MS1 predicts that Mg2MoInO6 [R3] (+2% biaxial strain in the (0001) plane, other dimensions held) has a maximum spin magnetic moment on a single atom of 0.857 μB, an E_strain of 9.868 meV per atom and an average in-plane normal stress (+ tensile, − compressive) of 7.354 GPa.
DFT (r2SCAN) predicts that the (10-10) surface of Nb2Cu3Al [P63/mmc] (4.3 Å film) (remark: doubtful: a missing or small moment may come from starting with too little spin, or none) has a maximum spin magnetic moment on a single atom of 0.000 μB.